Ir<sub>6</sub>ZnAl<sub>5</sub> (space group No. 65) was studied in PET-MAD-S 1.6 (machine-learned potential), where its unit cell volume (Z = 2) equals 322.7 Å³.
Within r2SCAN, Mg16Hf7ZrO32 (space group C2/m) is found to have a unit cell volume (112 atoms) of 1430 Å³ and a volume per atom of 12.77 Å³.
tetragonal Ag2CrSiO5 (space group P4/nmm) was studied in PBE+U, where its unit cell volume (18 atoms) equals 229.0 Å³.
Within r2SCAN, La5Al2 (space group Ibam) is found to have a unit cell volume (Z = 4) of 880.9 Å³.
Sr4Mn4O11 (space group Amm2) was studied in PBEsol, where its unit cell volume (38 atoms) equals 453.7 Å³.
Within MACE-MPA-0 (machine-learned potential), AgLi<sub>7</sub>O<sub>4</sub> (space group No. 10) is found to have a unit cell volume of 160.3 Å³ and a number of formula units Z of 1.
CoNiGa2 (space group Fm-3m) was studied in r2SCAN, where its unit cell volume (Z = 4) equals 191.0 Å³.
Within PBE+D3, α-LiAlO<sub>2</sub> is found to have a unit cell volume (hexagonal axes, Z = 3) of 97.26 Å³.
MnGa3O6 (space group P1) was studied in r2SCAN+U, where its unit cell volume (Z = 1) equals 98.40 Å³.
hexagonal NbB<sub>2</sub> was studied in rev-vdW-DF2, where its unit cell volume equals 27.72 Å³ and its number of formula units Z equals 1.
Within revTPSS, alpha-BiTaO<sub>4</sub> is found to have a unit cell volume (24 atoms) of 333.6 Å³.
Within HSE03, ordered Sn<sub>0.5</sub>Ge<sub>0.25</sub>Si<sub>0.25</sub> (space group No. 156) is found to have a unit cell volume (8 atoms) of 224.5 Å³.
Within LDA, SrYAgSe<sub>3</sub> (space group No. 63) is found to have a unit cell volume (24 atoms) of 570.5 Å³.
delta-WN (space group P-6m2) was studied in AM05, where its unit cell volume (Z = 1) equals 20.19 Å³ and its volume per atom equals 10.09 Å³.
YZn<sub>2</sub>AlGa (space group No. 22) was studied in r2SCAN+rVV10, where its unit cell volume (20 atoms) equals 355.5 Å³.
Within SCAN, NiAlP (space group No. 216) is found to have a unit cell volume of 158.5 Å³ and a number of formula units Z of 4.
Within PBE, ordered Si<sub>1.5</sub>Ge<sub>0.5</sub>C (space group No. 36) is found to have a unit cell volume of 320.7 Å³ and a number of atoms in the cell of 24.
Within r2SCAN+D4, CaO is found to have a unit cell volume (8 atoms) of 109.5 Å³ and a volume per atom of 13.69 Å³.
CaF2-type NiSi<sub>2</sub> was studied in r2SCAN, where its unit cell volume (12 atoms) equals 157.3 Å³.
Within r2SCAN+D4, W12Po2Se11S11 (space group P3) is found to have a unit cell volume of 731.9 Å³ and a number of formula units Z of 1.
Within r2SCAN, kesterite Cu<sub>2</sub>ZnSnSe<sub>4</sub> is found to have a unit cell volume of 369.8 Å³ and a number of formula units Z of 2.
Within HSE06+D3, RbSbO<sub>2</sub> (space group No. 11) is found to have a unit cell volume (Z = 2) of 160.7 Å³.
Ir<sub>2</sub>Cu (space group No. 225) was studied in SevenNet-0 (machine-learned potential), where its unit cell volume equals 183.9 Å³ and its number of atoms in the cell equals 12.
K<sub>2</sub>TaNbO<sub>6</sub> (space group No. 160) was studied in SevenNet-l3i5 (machine-learned potential), where its unit cell volume (hexagonal axes) equals 401.8 Å³, its number of formula units Z equals 3 and its volume per atom equals 13.39 Å³.
Within r2SCAN, MnFeSi (space group No. 62) is found to have a unit cell volume of 146.9 Å³ and a number of formula units Z of 4.
Au<sub>3</sub>Pd<sub>2</sub> (space group No. 71) was studied in HSE06, where its unit cell volume (Z = 2) equals 164.6 Å³.
Within PBEsol, MnFe5PtNi (space group Amm2) is found to have a unit cell volume (16 atoms) of 190.9 Å³ and a volume per atom of 11.93 Å³.
Ti<sub>2</sub>Pd<sub>3</sub> (space group No. 63) was studied in r2SCAN, where its unit cell volume equals 308.1 Å³, its number of formula units Z equals 4 and its volume per atom equals 15.41 Å³.
1T-TaSe2 (space group P-3m1) was studied in vdW-DF-C09, where its unit cell volume equals 64.74 Å³ and its number of atoms in the cell equals 3.
Within PBE, ScTaN<sub>2</sub> (space group No. 194) is found to have a unit cell volume (8 atoms) of 86.80 Å³.
Within PET-OMat-S (machine-learned potential), HgCdTe<sub>2</sub> (space group No. 115) is found to have a unit cell volume of 146.8 Å³ and a number of formula units Z of 1.
Within PET-OMat-S (machine-learned potential), NbCrSi (space group No. 189) is found to have a unit cell volume (9 atoms) of 127.7 Å³ and a volume per atom of 14.19 Å³.